When Ba3AuZn3 (space group C2/m) is calculated with r2SCAN, the orbital-resolved DOS at EF for Ba 5d (eV⁻¹ per Ba atom) is 1.11, the orbital-resolved DOS at EF for Au 5d (eV⁻¹ per Au atom) is 0.054 and the orbital-resolved DOS at EF for Zn 3d (eV⁻¹ per Zn atom) is 0.005.